First-principles data

PtCuAl (112̄0) in P3̄m1 (4.2 Å film) was studied in PBEsol (remark: doubtful), where its mean density of states in a window of roughly ±0.2 eV centred on EF equals 0.436 states/eV per atom. Within r²SCAN+U+rVV10, Fr₂WBr₆ in Fm3̄m is found to have a largest on-site spin moment (sphere-integrated) of 1.41 μ_B. Within r²SCAN+U, Ag3FeF8 in P1 is found to have a largest on-site spin moment (sphere-integrated) of 4.02 μ_B. the Mo(110)–1L-SnO interface was studied in r²SCAN+rVV10 with HSE06 band edges (remark: this method failed a lab check: a barrier's change between two contacts, against spectra), where its n-SBH equals 1.78 eV and its p-SBH equals 2.21 eV. Within r2SCAN, RbIn(CO₃)₂ in R3̄ is found to have a conduction-band density-of-states effective mass of 1.4 m0, an electron effective density of states (Nc) at 300 K of 4.3e+19 per cm³, an energy separation to the next conduction band of 1.35 eV, a mh* of 6.1 m0, a density-of-states mass md* for holes of 15 m0 and an effective density of states at the valence band edge at 300 K of 1.4e+21 per cm³. Within r²SCAN shifted to the HSE06 gap, Ca₂(CN₂)Cl₂ in C2/m is found to have a long-wavelength index of refraction of 1.79, a high-frequency dielectric constant of 3.21, a refractive index at 589 nm of 1.82, an optical birefringence (λ → ∞) of 0.271, an optical birefringence at 589 nm of 0.295 and an Abbe value of 40. Within r²SCAN+rVV10, the Bi₂Se₃(0001) [R3̄m]/SrCuAs(0001) [P6₃/mmc] interface is found to have a shortest nearest-neighbor distance across the interface of 3.14 Å. Within r2SCAN, Mg₂Ga₂Al in P4/mbm is found to have a 400–700 nm absorption cross section per volume of a sphere in water in the small-particle limit of 8.4 μm²/μm³ and a 700–1350 nm absorption cross section per volume of a sphere in water in the small-particle limit of 4.8 μm²/μm³.